DFT results

| Formula | Space group | Theory | Result |
|---|---|---|---|
| Hf4CoZn3 | P4/mmm, #123 | r²SCAN | avg. Bader charge (Hf) 1.15 e; avg. Bader charge (Co) -1.33 e; avg. Bader charge (Zn) -1.09 e |
| Sc2RhGa | P4/mmm, #123 | r²SCAN | avg. Bader charge (Sc) 1.52 e; avg. Bader charge (Rh) -1.80 e; avg. Bader charge (Ga) -1.23 e |